compound; space group; system; method; phonon frequency at which cumulative κ_lat reaches 50% of the total [cm⁻¹]; phonon frequency at which cumulative κ_lat reaches 90% of the total [cm⁻¹]
rhombohedral Ca3NiMnO6; R-3c; 600 K; r²SCAN+U; 84; 300
reidite (zirconium orthosilicate); I41/a; 600 K; DFT (r2SCAN); 108; 399
rhombohedral BiZn2ScO6; R3; 300 K; DFT (r2SCAN); 46; 163
monoclinic double perovskite Sr2InNbO6; -; 600 K; DFT (r2SCAN); 64; 260
SmCuO2; R-3m; at 300 K; DFT (r2SCAN); 42; 135
LaCuW2O8; P-1; at 300 K; DFT (r2SCAN); 38; 130
rhombohedral NaBa3RuO6; R-3c; 600 K; DFT (r2SCAN); 47; 146
orthorhombic FePdPt2O6; Cmmm; 300 K; r²SCAN+U; 80; 186